| crystal | space group | system | theory | remark | result |
|---|---|---|---|---|---|
| Zn3Mo2O9 | P21/m | - | r²SCAN | - | electronic contribution to the dielectric constant 3.49; ε0 − ε∞ 5.36; optical index n 1.87; linear birefringence 0.052; electronic zero-frequency reflectivity R(0) 0.092; electronic polarizability 22.2 Å³ per formula unit |
| LaInGeS4 | P21 | electron carriers | HSE06+SOC | - | peak τ-scaled power factor σS²/τ at 300 K 10 ×10¹⁰ W/(m K² s); peak τ-scaled power factor σS²/τ at 600 K 19 ×10¹⁰ W/(m K² s); peak τ-scaled power factor σS²/τ at 900 K 25 ×10¹⁰ W/(m K² s) |
| a-Sr0.9Y0.1O1.05/4H-SiC gate stack | - | - | dielectric-dependent PBE0 | a learned potential made the glass | calculated insulator bandgap Eg 4.340 eV |
| KEuIrH6 | F-43m | at a temperature of 300 K | r²SCAN | - | frequency at 50% cumulative lattice thermal conductivity for 100 nm grains 52 cm-1; frequency at 90% cumulative lattice thermal conductivity for 100 nm grains 72 cm-1 |
| CuNi2In | I-4m2 | on the lattice of PtNi2In | r²SCAN | - | net magnetic moment μ 0.00 μB per atom |
| Sb8Se9S3 | P-1 | - | HSE06+D3 | - | calculated electronic band gap 1.44 eV |
| CsUNb2O8 | P-3m1 | - | r2SCAN+U | - | density of states effective mass for electrons 3.0 mₑ; 300 K effective density of conduction-band states NC 1.3e+20 cm^-3; energy offset of the next same-spin conduction band 0.00 eV; energy distance to the bottom of the conduction band of opposite spin 0.30 eV; hole DOS effective mass 24 mₑ; effective density of states for holes at T = 300 K 3e+21 cm^-3 |
| Hf3Rh2In3 | P31m | neutral Rh-on-Hf antisite, 48-atom cell, from the pure elements | HSE | doubtful: it includes the strain energy of another functional's geometry | energy of formation 1.29 eV |
| La2TiGe6 | Fm-3m | - | r²SCAN | - | elastic constant C11 133 GPa; elastic constant C12 64.1 GPa; elastic constant C44 38.1 GPa |
| Ba3SrCu2Se4 | P3 | - | r²SCAN | - | ΔEf -1.84 eV per atom |
| Ru2P2SeS | Pc | 2 + 2 superlattice | r²SCAN | - | atomic volume 15.7 Å^3/atom |
| Ca3Pd4In2 | C2/m | - | r²SCAN | - | plasma frequency 4.99 eV; root-mean-square Fermi velocity 6.85 ×10⁵ m/s; electrical resistivity times electron MFP 14.1 ×10⁻¹⁶ Ω m²; minimum plasma energy ħω_p 3.61 eV; ħω_p (max) 6.34 eV; resistivity × MFP along the best axis 9.29 ×10⁻¹⁶ Ω m² |
| Ni5Si | Cmmm | - | r²SCAN | - | lowest zone-center optical phonon frequency (negative if imaginary) 184.2 cm-1 |
| Cu(NO3)2 | Pmn21 | - | r²SCAN | - | shortest N–O bond length 1.21 angstrom; shortest Cu–O bond length 1.95 angstrom |
| La2MgNi16 | R3m | - | r²SCAN | - | plasma frequency 2.61 eV; root-mean-square Fermi velocity 1.78 ×10⁵ m/s; electrical resistivity times electron MFP 18.8 ×10⁻¹⁶ Ω m²; minimum plasma energy ħω_p 2.57 eV; ħω_p (max) 2.62 eV; resistivity × MFP along the best axis 18.3 ×10⁻¹⁶ Ω m² |
| Mn6AlSi | P4/mmm | - | r²SCAN | - | average atomic basin volume of manganese from Bader analysis 12.7 Å^3; average atomic basin volume of aluminum from Bader analysis 10.0 Å^3; average atomic basin volume of silicon from Bader analysis 15.2 Å^3 |
| InAl3As3P | Amm2 | - | GGA-PBEsol | - | CBM effective mass 0.32 mₑ |
| alpha-SnO | P4/nmm | Na_{Sn}–In_{Sn} | r²SCAN | - | Eb for In_{Sn}⁻ + Na_{Sn}⁻ ⇌ (In_{Sn}-Na_{Sn})²⁻ (positive = bound) -0.08 eV |
| TaNbO5 | Pm | +2.4% biaxial strain in the (001) plane, other dimensions held | DFT-LDA | doubtful | reciprocal of the direction-averaged inverse hole effective mass 2.104 mₑ |
| Mg5Ir6Al | Immm | - | r2SCAN+SOC | - | atomic volume 14.5 Å^3/atom |
| Pt4Zn3Ga | I4/mmm | - | r²SCAN | - | Fermi-level DOS including spin-orbit effects 0.20 per eV per atom |
| Fr3InGa8 | I-4m2 | - | r²SCAN | - | average atomic basin volume of francium from Bader analysis 37.9 Å^3; average atomic basin volume of indium from Bader analysis 29.6 Å^3; average atomic basin volume of gallium from Bader analysis 24.4 Å^3 |
| Ca4Sn2Te7Se | Pm | - | r²SCAN | - | density 5.040 g cm⁻³; average nearest-neighbour interatomic distance 2.978 angstrom; unit-cell parameter a 8.000 angstrom; unit-cell edge length b 4.453 angstrom; cell length c 12.67 angstrom; lattice angle β of the conventional cell 90.34 degrees |
| Ta8V | I4/mmm | - | r2SCAN-L | - | D(E) averaged from about 0.2 eV below to about 0.2 eV above EF 1.385 states/eV per atom |
| Si3As4 | P-43m | - | r²SCAN | signs depend on the cell's orientation | linear electrooptic coefficient r41 (electronic only) -4.07 pm/V |
| Na2CuO2 | Immm | - | r²SCAN | - | density 3.64 g cm⁻³; decomposition energy (negative if stable) 25 meV per atom; crystal binding energy relative to isolated atoms 3.57 eV per atom |
| Ti4NbSiSb2 | I4/mcm | - | r²SCAN | - | per-atom electron population of the occupied Ti(3d) states 3.0; titanium 3d band centre (filled states only, Fermi level at zero) -1.66 eV; per-atom electron population of the occupied Nb(4d) states 4.5; niobium 4d band centre (filled states only, Fermi level at zero) -2.32 eV; per-atom electron population of the occupied Si(3p) states 3.1; silicon 3p band centre (filled states only, Fermi level at zero) -3.62 eV |
| NaFeW2O8 | P2/c | - | r2SCAN+U | - | hull distance 0.0 meV per atom; density 6.76 g cm⁻³ |
| Sr2ZrO4 | Pbam | N_{O} center, 4g (0.21, 0.05, 0), in the defect's most favourable growth limit | r2SCAN with HSE06 band edges | further charges may be stable | defect formation energy ΔHD,q (q = +3, EF = EV) -2.25 eV; defect formation energy ΔHD,q (q = +2, EF = EV) -1.26 eV; defect formation energy ΔHD,q (q = +1, EF = EV) 0.30 eV; defect formation energy ΔHD,q (q = 0, EF = EV) 1.72 eV; defect formation energy ΔHD,q (q = -1, EF = EV) 3.73 eV |
| Ti2MnCu | Fm-3m | - | r²SCAN | - | shortest Ti–Cu bond length 2.60 angstrom; shortest Ti–Mn bond length 2.60 angstrom |
| Sr3Fe2VO9 | P-3m1 | - | HSE | - | magnitude of the largest Fe magnetic moment within atomic spheres 3.74 Bohr magnetons |
| Ca2Rh5AlP2 | P4/mbm | - | r²SCAN | - | interband ε2 at 3 eV 9.1; interband ε2 at 5 eV 7.5 |